DFT results

With r2SCAN, we obtain for NbNiSi in #44 a D_calc of 7.401 g/cm³, a mean nearest-neighbour (NN) spacing of 2.379 Å, a unit-cell parameter a of 3.765 Å, a b of 6.317 Å, a unit-cell parameter c of 6.781 Å and a shortest distance between nickel and a neighbouring atom of 2.226 Å.
Calculations on amorphous Hf80Si15Al5 oxide with r²SCAN+rVV10 (remark: a learned potential made the glass) yield a material density of 8.164 g/cm³, a tensile modulus of 133.150 GPa, an average cation coordination of 5.907, a bond length (mean) of 2.043 Å and an energy of formation ΔE_f of -3.574 eV per atom.